Simulation summary

r2SCAN shifted to the HSE06 gap run on LiScPdSn (space group F-43m) finished: absorption coefficient at 589 nm from direct transitions = 31 per μm, ideal solar cell efficiency for a 0.5 μm thick absorber with direct absorption only = 12.2 %